Task: estimate the r2SCAN meta-GGA result for Ba2PdGaAl6 (R-3m).
Answer: volume-normalised absorption cross-section of a small spherical particle in water over 400–700 nm 11 μm²/μm³ and volume-normalised absorption cross-section of a small spherical particle in water over 700–1350 nm 5.2 μm²/μm³

Q: What does r2SCAN meta-GGA give for PtRh3Sc4 (R-3m, rhombohedral)?
A: The volume-normalised absorption cross-section of a small spherical particle in water over 400–700 nm is 23 μm²/μm³ and the volume-normalised absorption cross-section of a small spherical particle in water over 700–1350 nm is 6.7 μm²/μm³.

Q: What does r2SCAN meta-GGA give for Pt2ThAc (R-3m, rhombohedral)?
A: The volume-normalised absorption cross-section of a small spherical particle in water over 400–700 nm is 23 μm²/μm³ and the volume-normalised absorption cross-section of a small spherical particle in water over 700–1350 nm is 3.5 μm²/μm³.

Task: estimate the r2SCAN meta-GGA result for Al4Au3Ba2Si (P-4m2, tetragonal).
Answer: volume-normalised absorption cross-section of a small spherical particle in water over 400–700 nm 20 μm²/μm³ and volume-normalised absorption cross-section of a small spherical particle in water over 700–1350 nm 5.6 μm²/μm³

Q: What does r2SCAN meta-GGA give for BaCuMg2Se4 (Cmcm)?
A: The volume-normalised absorption cross-section of a small spherical particle in water over 400–700 nm is 3.1 μm²/μm³ and the volume-normalised absorption cross-section of a small spherical particle in water over 700–1350 nm is 12 μm²/μm³.

Task: estimate the r2SCAN meta-GGA result for ZrTa5Nb6 (Immm).
Answer: volume-normalised absorption cross-section of a small spherical particle in water over 400–700 nm 17 μm²/μm³ and volume-normalised absorption cross-section of a small spherical particle in water over 700–1350 nm 3.6 μm²/μm³

Task: estimate the r2SCAN meta-GGA result for Rh3Sn2 (P-3m1).
Answer: volume-normalised absorption cross-section of a small spherical particle in water over 400–700 nm 17 μm²/μm³ and volume-normalised absorption cross-section of a small spherical particle in water over 700–1350 nm 5.7 μm²/μm³

Q: What does r2SCAN meta-GGA give for AlY3 (Immm, orthorhombic)?
A: The volume-normalised absorption cross-section of a small spherical particle in water over 400–700 nm is 17 μm²/μm³ and the volume-normalised absorption cross-section of a small spherical particle in water over 700–1350 nm is 6.4 μm²/μm³.